Simulation summary

Formula  Space group  Theory  Remark  Result
Sc2SnN  R-3m  PBEsol  -  cell volume V (hexagonal axes, 12 atoms) 198.9 Å³
ZrHfTl2S4Cl2  Pm  r²SCAN  -  cell volume V 268.2 Å³; number of formula units Z 1
SrCaNi4 intermetallic  R-3m  r²SCAN  -  cell volume V (hexagonal axes) 569.5 Å³; number of formula units Z 6; volume per atom 15.82 Å³
La2AsSe  P4/mmm  r²SCAN  -  cell volume V (4 atoms) 115.9 Å³
PbSrHfNbO6  F-43m  PBEsol  -  cell volume V (Z = 4) 539.7 Å³; volume per atom 13.49 Å³
BeCdHgSe3  P3m1  r2SCAN+SOC  -  cell volume V (Z = 1) 149.1 Å³; volume per atom 24.85 Å³
FeRuCTe  Pmn2_1  PBE+D3(BJ)  -  cell volume V 124.6 Å³; number of atoms in the cell 8
CsCl-type caesium auride  Pm-3m  r²SCAN  -  cell volume V 78.10 Å³; number of atoms in the cell 2
TbMgNi2Sb2  R3m  r²SCAN  -  cell volume V (hexagonal axes) 359.5 Å³; number of formula units Z 3; volume per atom 19.97 Å³
Pt2PdNi6 intermetallic  P4_2/mnm  r²SCAN  -  cell volume V 220.6 Å³; number of atoms in the cell 18
MgSnO4H2  C2/m  r²SCAN  -  cell volume V (Z = 2) 160.6 Å³; volume per atom 10.04 Å³
Y2Rb2B2TeO10  P2_1/c  r²SCAN  -  cell volume V (34 atoms) 446.8 Å³; volume per atom 13.14 Å³
β-triniobium octabromide  -  PET-OMat-S+D3(BJ) (machine-learned potential)  -  cell volume V (hexagonal axes) 1710 Å³; number of formula units Z 6; volume per atom 25.90 Å³
NiAs-type beryllium telluride  -  SCAN  -  cell volume V (4 atoms) 76.39 Å³
PaS2Br2  C2/m  r2SCAN+rVV10  -  cell volume V (20 atoms) 593.0 Å³; volume per atom 29.65 Å³
Sn3O2F2  Fdd2  r2SCAN+rVV10  -  cell volume V (112 atoms) 2136 Å³
full-Heusler MnRu2Si  -  PBE+D3  -  cell volume V 200.8 Å³; number of formula units Z 4
BiScSe  P4/nmm  r2SCAN+rVV10  -  cell volume V (Z = 2) 151.2 Å³; volume per atom 25.20 Å³
tin silicide Sn4Si  P-3m1  r²SCAN  -  cell volume V 156.3 Å³; number of formula units Z 1
LBO (LBO)  -  B3LYP  -  cell volume V (Z = 4) 326.9 Å³
Li2NiMn3O8  R-3m  PBE  not the ground state  cell volume V (hexagonal axes, Z = 3) 418.0 Å³
aluminum tantalum bismuth oxide Al2TaBiO8  P2  PBEsol  -  cell volume V 125.3 Å³; number of atoms in the cell 12; volume per atom 10.44 Å³
zinc scandium selenide ZnSc2Se4  Pnma  r²SCAN  -  cell volume V (28 atoms) 666.1 Å³
ordered LiBa0.5Sr0.5P  P-3m1  r²SCAN  -  cell volume V (6 atoms) 143.3 Å³; volume per atom 23.89 Å³
Lu3(PO4)F6  C222  r2SCAN+rVV10  -  cell volume V 355.9 Å³; number of atoms in the cell 28
Hg5Se3Te2  Imm2  HSE06  -  cell volume V 634.7 Å³; number of formula units Z 2
Cd2AsCl  R-3m  PET-OMat-S (machine-learned potential)  -  cell volume V (hexagonal axes, 12 atoms) 296.1 Å³
rubidium titanium fluoride Rb4Ti3F12  I4/mmm  r2SCAN+U  -  cell volume V (38 atoms) 608.8 Å³
cerium copper phosphide CeCu2P2  I4/mmm  PET-OMat-S (machine-learned potential)  -  cell volume V (Z = 2) 160.5 Å³
TiPb2O6  C222  SevenNet-l3i5 (machine-learned potential)  -  cell volume V 464.1 Å³; number of atoms in the cell 18
calcium zinc oxide CaZnO2  I4_1/amd  rigid-ion Morse (force field)  -  cell volume V (16 atoms) 185.2 Å³
face-centered cubic columbium  -  TPSS  -  cell volume V (4 atoms) 73.88 Å³; volume per atom 18.47 Å³